[r2SCAN] trigonal Ni2 Se3 (P-31c): plasma frequency = 2.54 eV, rms Fermi velocity = 3.20 ×10⁵ m/s, resistivity times mean free path = 28.4 ×10⁻¹⁶ Ω m², lowest plasma frequency = 2.25 eV, highest plasma frequency = 3.02 eV, resistivity times mean free path along best axis = 21.2 ×10⁻¹⁶ Ω m²
[r2SCAN] tetragonal Ho5 Tl3 (I4/mcm): plasma frequency = 1.27 eV, rms Fermi velocity = 2.04 ×10⁵ m/s, resistivity times mean free path = 70.5 ×10⁻¹⁶ Ω m², lowest plasma frequency = 1.16 eV, highest plasma frequency = 1.45 eV, resistivity times mean free path along best axis = 54.9 ×10⁻¹⁶ Ω m²
[r2SCAN] tetragonal Mg8 Ru1 (I4/mmm): plasma frequency = 4.04 eV, rms Fermi velocity = 6.65 ×10⁵ m/s, resistivity times mean free path = 21.4 ×10⁻¹⁶ Ω m², lowest plasma frequency = 3.83 eV, highest plasma frequency = 4.43 eV, resistivity times mean free path along best axis = 19.0 ×10⁻¹⁶ Ω m²
[r2SCAN] monoclinic Au2 Ga3 La1 (C2/m): plasma frequency = 3.91 eV, rms Fermi velocity = 5.26 ×10⁵ m/s, resistivity times mean free path = 18.2 ×10⁻¹⁶ Ω m², lowest plasma frequency = 3.09 eV, highest plasma frequency = 4.67 eV, resistivity times mean free path along best axis = 13.7 ×10⁻¹⁶ Ω m²
[r2SCAN] tetragonal Co1 Ga2 Mn1 (P4/mmm): plasma frequency = 3.19 eV, rms Fermi velocity = 4.25 ×10⁵ m/s, resistivity times mean free path = 21.2 ×10⁻¹⁶ Ω m², lowest plasma frequency = 2.32 eV, highest plasma frequency = 3.55 eV
[r2SCAN] triclinic Au2 Ni1 Pd8 (P-1): plasma frequency = 4.54 eV, rms Fermi velocity = 3.79 ×10⁵ m/s, resistivity times mean free path = 12.2 ×10⁻¹⁶ Ω m², lowest plasma frequency = 4.37 eV, highest plasma frequency = 4.71 eV, resistivity times mean free path along best axis = 11.2 ×10⁻¹⁶ Ω m²
[r2SCAN] orthorhombic In3 Mg2 Sr3 (Cmcm): plasma frequency = 2.91 eV, rms Fermi velocity = 3.88 ×10⁵ m/s, resistivity times mean free path = 24.4 ×10⁻¹⁶ Ω m², lowest plasma frequency = 2.44 eV, highest plasma frequency = 3.49 eV, resistivity times mean free path along best axis = 16.7 ×10⁻¹⁶ Ω m²
[r2SCAN] tetragonal Ge1 Pt9 Sc2 (P4/mmm): plasma frequency = 3.45 eV, rms Fermi velocity = 3.57 ×10⁵ m/s, resistivity times mean free path = 15.8 ×10⁻¹⁶ Ω m², lowest plasma frequency = 3.27 eV, highest plasma frequency = 3.54 eV, resistivity times mean free path along best axis = 14.5 ×10⁻¹⁶ Ω m²
[r2SCAN] cubic Cu1 Ga1 Rh2 (Fm-3m): plasma frequency = 6.01 eV, rms Fermi velocity = 4.84 ×10⁵ m/s, resistivity times mean free path = 7.28 ×10⁻¹⁶ Ω m²
[r2SCAN] Hf2Ge (I4/mcm): plasma frequency = 3.68 eV, rms Fermi velocity = 5.02 ×10⁵ m/s, resistivity times mean free path = 19.8 ×10⁻¹⁶ Ω m², lowest plasma frequency = 2.88 eV, highest plasma frequency = 4.90 eV, resistivity times mean free path along best axis = 11.7 ×10⁻¹⁶ Ω m²
[r2SCAN] orthorhombic Nb1 Ni3 Pd2 (Cmmm): plasma frequency = 3.61 eV, rms Fermi velocity = 3.36 ×10⁵ m/s, resistivity times mean free path = 14.4 ×10⁻¹⁶ Ω m², lowest plasma frequency = 2.91 eV, highest plasma frequency = 4.14 eV, resistivity times mean free path along best axis = 11.6 ×10⁻¹⁶ Ω m²
[r2SCAN] orthorhombic Mg4 Rh4 Y3 (Immm): plasma frequency = 3.45 eV, rms Fermi velocity = 4.95 ×10⁵ m/s, resistivity times mean free path = 22.0 ×10⁻¹⁶ Ω m², lowest plasma frequency = 3.13 eV, highest plasma frequency = 3.85 eV, resistivity times mean free path along best axis = 18.0 ×10⁻¹⁶ Ω m²
[r2SCAN] orthorhombic Nb6 Rh1 Ti1 (Cmmm): plasma frequency = 5.06 eV, rms Fermi velocity = 4.06 ×10⁵ m/s, resistivity times mean free path = 8.63 ×10⁻¹⁶ Ω m², lowest plasma frequency = 4.30 eV, highest plasma frequency = 6.19 eV, resistivity times mean free path along best axis = 6.34 ×10⁻¹⁶ Ω m²
[r2SCAN] orthorhombic Hf3 N1 Rh1 (Cmcm): plasma frequency = 3.01 eV, rms Fermi velocity = 3.58 ×10⁵ m/s, resistivity times mean free path = 20.5 ×10⁻¹⁶ Ω m², lowest plasma frequency = 2.23 eV, highest plasma frequency = 3.71 eV, resistivity times mean free path along best axis = 13.8 ×10⁻¹⁶ Ω m²
[r2SCAN] tetragonal Ca2 Cu6 P5 (I4/mmm): plasma frequency = 3.04 eV, rms Fermi velocity = 5.53 ×10⁵ m/s, resistivity times mean free path = 31.9 ×10⁻¹⁶ Ω m², lowest plasma frequency = 2.17 eV, highest plasma frequency = 3.39 eV, resistivity times mean free path along best axis = 26.4 ×10⁻¹⁶ Ω m²
[r2SCAN] cubic Co1 Fe2 Sn1 (F-43m): plasma frequency = 6.17 eV, rms Fermi velocity = 4.53 ×10⁵ m/s, resistivity times mean free path = 8.91 ×10⁻¹⁶ Ω m², spin polarisation of current = 79 %
[r2SCAN] hexagonal Al3 Co1 Cu2 Hf3 (P-62m): plasma frequency = 3.04 eV, rms Fermi velocity = 3.15 ×10⁵ m/s, resistivity times mean free path = 17.8 ×10⁻¹⁶ Ω m², lowest plasma frequency = 2.61 eV, highest plasma frequency = 3.74 eV, resistivity times mean free path along best axis = 12.9 ×10⁻¹⁶ Ω m²
[r2SCAN] V3W2Ru (P4/mmm): plasma frequency = 5.85 eV, rms Fermi velocity = 6.09 ×10⁵ m/s, resistivity times mean free path = 9.37 ×10⁻¹⁶ Ω m², lowest plasma frequency = 5.48 eV, highest plasma frequency = 6.03 eV, resistivity times mean free path along best axis = 8.99 ×10⁻¹⁶ Ω m²
[r2SCAN] tetragonal Ga3 Pd12 Sb1 (P4/mmm): plasma frequency = 3.27 eV, rms Fermi velocity = 3.01 ×10⁵ m/s, resistivity times mean free path = 16.2 ×10⁻¹⁶ Ω m², lowest plasma frequency = 2.74 eV, highest plasma frequency = 3.50 eV, resistivity times mean free path along best axis = 14.2 ×10⁻¹⁶ Ω m²
[r2SCAN] hexagonal Al3 Ge2 Nb3 Ni1 (P-62m): plasma frequency = 2.02 eV, rms Fermi velocity = 3.03 ×10⁵ m/s, resistivity times mean free path = 37.7 ×10⁻¹⁶ Ω m², lowest plasma frequency = 1.85 eV, highest plasma frequency = 2.33 eV, resistivity times mean free path along best axis = 28.0 ×10⁻¹⁶ Ω m²
[r2SCAN] V11Ir (Immm): plasma frequency = 5.61 eV, rms Fermi velocity = 3.70 ×10⁵ m/s, resistivity times mean free path = 6.28 ×10⁻¹⁶ Ω m², lowest plasma frequency = 4.99 eV, highest plasma frequency = 6.38 eV, resistivity times mean free path along best axis = 5.10 ×10⁻¹⁶ Ω m²
[r2SCAN] orthorhombic Ca2 Cu1 Ga1 Rh1 (Imm2): plasma frequency = 4.36 eV, rms Fermi velocity = 5.75 ×10⁵ m/s, resistivity times mean free path = 16.3 ×10⁻¹⁶ Ω m², lowest plasma frequency = 2.76 eV, highest plasma frequency = 6.17 eV, resistivity times mean free path along best axis = 9.21 ×10⁻¹⁶ Ω m²
[r2SCAN] monoclinic In1 Y8 Zn2 (C2/m): plasma frequency = 2.04 eV, rms Fermi velocity = 2.27 ×10⁵ m/s, resistivity times mean free path = 29.6 ×10⁻¹⁶ Ω m², lowest plasma frequency = 1.54 eV, highest plasma frequency = 2.48 eV, resistivity times mean free path along best axis = 21.0 ×10⁻¹⁶ Ω m²
[r2SCAN] tetragonal Ga1 Pd1 Ta1 (I4mm): plasma frequency = 4.47 eV, rms Fermi velocity = 5.66 ×10⁵ m/s, resistivity times mean free path = 15.0 ×10⁻¹⁶ Ω m², lowest plasma frequency = 3.91 eV, highest plasma frequency = 4.73 eV, resistivity times mean free path along best axis = 12.6 ×10⁻¹⁶ Ω m²
[r2SCAN] hexagonal Ca1 Fe3 Si2 (P6/mmm): plasma frequency = 2.20 eV, rms Fermi velocity = 1.97 ×10⁵ m/s, resistivity times mean free path = 21.7 ×10⁻¹⁶ Ω m², lowest plasma frequency = 1.94 eV, highest plasma frequency = 2.31 eV, resistivity times mean free path along best axis = 18.7 ×10⁻¹⁶ Ω m²
[r2SCAN] tetragonal Ca1 Ge3 (I4/mmm): plasma frequency = 4.77 eV, rms Fermi velocity = 7.19 ×10⁵ m/s, resistivity times mean free path = 16.8 ×10⁻¹⁶ Ω m², lowest plasma frequency = 3.52 eV, highest plasma frequency = 5.29 eV, resistivity times mean free path along best axis = 14.1 ×10⁻¹⁶ Ω m²
[r2SCAN] orthorhombic Al1 Au6 Cu2 (Fmmm): plasma frequency = 7.33 eV, rms Fermi velocity = 10.7 ×10⁵ m/s, resistivity times mean free path = 10.1 ×10⁻¹⁶ Ω m², lowest plasma frequency = 6.82 eV, highest plasma frequency = 7.74 eV, resistivity times mean free path along best axis = 9.14 ×10⁻¹⁶ Ω m²
[r2SCAN] ZrAgSi (P-6m2): plasma frequency = 2.61 eV, rms Fermi velocity = 2.86 ×10⁵ m/s, resistivity times mean free path = 22.4 ×10⁻¹⁶ Ω m², lowest plasma frequency = 2.28 eV, highest plasma frequency = 3.17 eV, resistivity times mean free path along best axis = 13.5 ×10⁻¹⁶ Ω m²
[r2SCAN] tetragonal Mn1 Pd1 Pt2 (P4/mmm): plasma frequency = 6.27 eV, rms Fermi velocity = 5.33 ×10⁵ m/s, resistivity times mean free path = 7.75 ×10⁻¹⁶ Ω m², lowest plasma frequency = 5.84 eV, highest plasma frequency = 6.47 eV, resistivity times mean free path along best axis = 7.41 ×10⁻¹⁶ Ω m²
[r2SCAN] trigonal Al1 Cu6 Sc2 (P-3m1): plasma frequency = 4.34 eV, rms Fermi velocity = 4.87 ×10⁵ m/s, resistivity times mean free path = 14.4 ×10⁻¹⁶ Ω m², lowest plasma frequency = 4.20 eV, highest plasma frequency = 4.61 eV, resistivity times mean free path along best axis = 13.0 ×10⁻¹⁶ Ω m²
[r2SCAN] Au4InSb2 (P-1): plasma frequency = 3.67 eV, rms Fermi velocity = 5.70 ×10⁵ m/s, resistivity times mean free path = 22.4 ×10⁻¹⁶ Ω m², lowest plasma frequency = 3.42 eV, highest plasma frequency = 4.07 eV, resistivity times mean free path along best axis = 18.7 ×10⁻¹⁶ Ω m²
[r2SCAN] orthorhombic Rh1 Si3 Zr1 (Cmmm): plasma frequency = 3.80 eV, rms Fermi velocity = 5.43 ×10⁵ m/s, resistivity times mean free path = 19.8 ×10⁻¹⁶ Ω m², lowest plasma frequency = 2.40 eV, highest plasma frequency = 4.64 eV, resistivity times mean free path along best axis = 13.4 ×10⁻¹⁶ Ω m²